First-principles data

According to r2SCAN+rVV10, Li4NbS2Cl3 (R-3m, #166) has a density of 3.07 g/cm³, an energy above competing phases of 17 meV/atom and a cohesive energy of 4.20 eV/atom.

At the PBEsol level, SnSi7 (P-43m, #215) shows a shear modulus (Hill average) of 51.99 GPa, a Young's modulus (Hill average) of 129.2 GPa, a highest zone-centre vibration of the computed cell of 475.1 cm⁻¹, an energy of mixing from Sn and Si in the Fd-3m structure of 72.30 meV/atom, a Poisson's ratio (Hill average) of 0.243 and a Vickers hardness (empirical estimate) of 7.850 GPa.

At the vdW-DF3-opt2 level, K2O (R-3m, #166) shows a net moment of 0.00 μB per atom.

Experimentally, WC (P-6m2) has a resistivity of 20 μΩ cm (298 K). According to PBEsol, hexagonal WC (P-6m2, #187) has a resistivity from phonons at 300 K (in the basal plane) of 11.08 μΩ cm, a resistivity from phonons at 300 K (along c) of 11.22 μΩ cm, an electron-phonon coupling constant λ of 0.155 and an electrons' mean free path at 300 K of 25.13 nm.

According to r2SCAN+rVV10, Sc2HfSe4 (C2/m) has an energy of formation of -1.75 eV per atom.

According to HSE06, CoU2O6 (P321, #150) has a largest atomic moment of 2.63 μB, a magnetisation of 0.10 T and a lead of parallel spins over the best other order of -3 meV per magnetic atom.

According to vdW-DF3-opt2, orthorhombic perovskite KCaF3 has a net moment of 0.00 μB per atom.

According to PBE, CdIBr (R-3) has a density of 3.45 g/cm³, an energy above competing phases of 7 meV/atom and a cohesive energy of 1.89 eV/atom.

According to PBEsol, ZrRuCoSi2 (I-4m2, #119) has an energy of formation of -0.83 eV per atom.

According to PET-OMAD-S (machine-learned potential), BN (P-6m2, #187) has an energy relative to the zinc blende structure of 2494 meV/atom.

According to PBEsol, Ta2WOs (P4/mmm, #123) has a resistivity at 300 K of a square wire 8 nm wide of 29.0 μΩ cm.

At the HSE06 level, BiCdSe2I (C2/m, #12) shows a calculated band gap of 2.03 eV.

At the PBE level, hcp Y (+1.5% biaxial strain in the (0001) plane, other dimensions held) shows a density of states within about 0.2 eV of the Fermi level of 1.926 states/eV per atom and a mean Fermi velocity of 2.668 10⁵ m/s.

As measured, unstrained SrS (NaCl type, Fm-3m) has a smallest direct gap of 4.83 eV (single crystal, 2 K, direct gap at X point). At the HSE06@PBE level, B1 SrS (+4.5% biaxial strain in the (111) plane, other dimensions held) shows a calculated smallest direct gap of 4.056 eV.

At the PBEsol level, RbO3I (R3m, #160) (remark: without LO-TO splitting) shows a top optical phonon of 703 cm⁻¹.

According to PBE, Mn3Fe (P6_3/mmc, #194) has a density of 8.65 g/cm³, an energy above competing phases of 51 meV/atom, a cohesive energy of 4.11 eV/atom and a states at Fermi level of 1.16 per eV per atom.

At the PBEsol, quasi-harmonic to first order level, Cu2ZnGa (Pmmn, #59) shows a mean linear thermal expansion at 300 K by PBEsol of 19.1 10⁻⁶/K, a mean Grüneisen parameter at 300 K by PBEsol of 2.32 and a thermal pressure coefficient at 300 K by PBEsol of 7.27 MPa/K.

According to PET-OMat-S (machine-learned potential), Al2PSb (P3m1, #156) has a volume of 25.3 Å³ per atom.

At the PBEsol level, K3Li5S4 (P-43m, #215) (remark: doubtful) shows a hole mass (harmonic mean over directions) of 4.740 m_e.

When Ti2InN (hexagonal, P63/mmc) is measured, the density is 6.54 g/cm³ (X-ray density). At the r2SCAN level, Ti2InN (R-3m) shows a density of 6.46 g/cm³, an energy above competing phases of 36 meV/atom and a states at Fermi level of 0.61 per eV per atom.

According to r2SCAN+rVV10, Mg6Al6As8S15 (P2/m, #10) has a density of 3.10 g/cm³, an energy above competing phases of 33 meV/atom and a cohesive energy of 4.08 eV/atom.

At the r2SCAN level, AlHf3N2 (P63/mmc) shows a volume of 14.2 Å³ per atom.

At the r2SCAN+rVV10 level, YScCl6 (R3, #146) shows a highest vibration at Γ, without the longitudinal shift of 321 cm⁻¹, a strongest Raman line between 120 and 400 cm⁻¹ of 265 cm⁻¹, a scattering efficiency of the strongest Raman line between 120 and 400 cm⁻¹ of 120.7 10⁻⁹ per cm and steradian, a scattering efficiency of all the Raman lines between 120 and 400 cm⁻¹, longitudinal ones aside of 210.2 10⁻⁹ per cm and steradian and a share of the strongest Raman line between 120 and 400 cm⁻¹ in the spectrum's area of 37 %.

According to r2SCAN+D3(BJ), K4Br3F (Pm-3m) has a calculated band gap of 5.06 eV.

At the r2SCAN level, Ca6MgCd2 (Immm, #71) shows a volume of 34.8 Å³ per atom.

At the r2SCAN level, NaThMnH6 (F-43m) shows an energy of formation of -0.45 eV per atom.

At the PET-OMAD-S (machine-learned potential) level, WSiC2 (P-4m2) shows a lowest optical phonon at the zone centre (negative if imaginary) of 74.91 cm⁻¹.

According to PBEsol, SrBiF6 (Cmme) has a density of 5.70 g/cm³ and a states at Fermi level of 0.39 per eV per atom.

According to HSE06, cubic GeTe (Fm-3m) has a calculated least direct gap of 0.39 eV.

According to vdW-DF3-opt2, Bi2ScGaO6 (Cm, #8) has a density of 7.43 g/cm³ and an energy above competing phases of 49 meV/atom.

According to HSE06, Ba2BiInS5 (Cmc2_1, #36) has a calculated least direct gap of 2.76 eV.

At the r2SCAN with independent particles and HSE06's gap, at 589 nm level, antifluorite K2Se shows a birefringence at 589 nm, if that lies below the direct gap of 0.000 and a refractive index at 589 nm, if that lies below the direct gap of 1.89.